First-principles data

Al5As5InP in R3, #146 by HSE06 hybrid DFT -> unit cell volume (hexagonal axes, Z = 3) 837.2 Å³
AgAl in Cmmm by PET-OMAD-S (machine-learned potential) -> unit cell volume 225.9 Å³, number of atoms in the cell 12
GaIn3N5Y in R3m, #160 by PET-OMat-S (machine-learned potential) -> unit cell volume (hexagonal axes, 30 atoms) 471.9 Å³
Al3CuPtRu in I4/mmm, #139 by HSE06 hybrid DFT -> unit cell volume 321.0 Å³, number of formula units Z 4, volume per atom 13.38 Å³
layered hexagonal AlN by r2SCAN meta-GGA -> unit cell volume 38.73 Å³, number of atoms in the cell 4
HfPt6Sc in R-3m, #166 by r2SCAN meta-GGA -> unit cell volume (hexagonal axes, 48 atoms) 765.6 Å³, volume per atom 15.95 Å³
Ag4Ga4HfSc7 in P-43m, #215 by r2SCAN meta-GGA -> unit cell volume (Z = 1) 309.0 Å³
Cd3HgS2Se2 in R3m, #160 by Stillinger-Weber (force field) -> unit cell volume (hexagonal axes) 631.9 Å³, number of atoms in the cell 24, volume per atom 26.33 Å³